Calculated properties

MgAu₃In [Cm, monoclinic] by DFT (r2SCAN) -> unit cell volume (Z = 2) 183.6 Å³
Pb4SSe3 [P21/m] by r2SCAN+rVV10 -> unit cell volume 452.3 Å³, number of formula units Z 2, volume per atom 28.27 Å³
TaRh2Zn [I4/mmm] by WC -> unit cell volume 115.6 Å³, number of atoms in the cell 8
AuAgIn₄ [P4/mmm, tetragonal] by PET-MAD-S 1.6 (machine-learned potential) -> conventional cell volume 144.1 Å³, number of formula units Z 1, volume per atom 24.02 Å³
AuZn₅ [P4/mmm, tetragonal] by DFT (PBEsol) -> unit-cell volume 87.60 Å³, number of atoms in the cell 6
L12 TaIr₃ by DFT (LDA) -> conventional cell volume (4 atoms) 57.37 Å³
Ag₂Au₆Sn [Imm2, orthorhombic] by hybrid DFT (HSE06) -> unit cell volume 326.2 Å³, number of formula units Z 2
Hf₂TiC₃ [I4/mmm, tetragonal] by PET-MAD-S 1.6 (machine-learned potential) -> conventional cell volume (12 atoms) 141.8 Å³